With DFT-r2SCAN, we obtain for ZrNb₂Mn₃ in I4/mmm a near-Fermi-level density of states (DOS, window half-width ≈ 0.4 eV) of 0.642 states/eV per atom, a spin polarization near the Fermi level of -22.75 % and a maximum spin magnetic moment on a single atom of 0.276 Bohr magnetons. With rev-vdW-DF2, we obtain for W on the vanadium site (W_V) in corundum-type vanadium sesquioxide (1 out of 16) a near-Fermi-level density of states (DOS, window half-width ≈ 0.4 eV) of 0.708 states/eV per atom, a spin polarization near the Fermi level of 46.45 %, a total spin moment per cell of 19.62 Bohr magnetons and a maximum spin magnetic moment on a single atom of 1.555 Bohr magnetons. Calculations on ordered Hf₀.₅Ti₀.₅W₂N in P2₁/m (2/2 SL) with DFT-r2SCAN yield a near-Fermi-level density of states (DOS, window half-width ≈ 0.4 eV) of 0.542 states/eV per atom. With r²SCAN+rVV10, we obtain for Fe₅Ni₆Ga in C2/m a near-Fermi-level density of states (DOS, window half-width ≈ 0.4 eV) of 0.589 states/eV per atom, a spin polarization near the Fermi level of -49.76 % and a maximum spin magnetic moment on a single atom of 3.051 Bohr magnetons. Calculations on Sc₆Co₃AsP₂ in C2 with DFT-PBEsol yield a near-Fermi-level density of states (DOS, window half-width ≈ 0.4 eV) of 0.718 states/eV per atom. Calculations on a neutral Al vacancy in Zr6RhAl2 in P-62m (27-atom cell) with DFT-HSE06 yield a near-Fermi-level density of states (DOS, window half-width ≈ 0.4 eV) of 0.810 states/eV per atom. Calculations on Sb on the Au site (SbAu) in TiAu₄ in C2/m (1 out of 24) with DFT-r2SCAN yield a near-Fermi-level density of states (DOS, window half-width ≈ 0.4 eV) of 0.638 states/eV per atom. Calculations on a neutral vacant Sc site (VSc) (14-fold site) in Sc₅Ge₂Te₂ in Cmce (36-site supercell) with r²SCAN+D3(BJ) yield a near-Fermi-level density of states (DOS, window half-width ≈ 0.4 eV) of 0.720 states/eV per atom.